{"formula": "monoclinic CoTi2Te4", "sg": "C2/m, #12", "xc": "DFT (PBEsol)", "cell volume [Å³]": 297.2, "number of atoms in the cell": 14}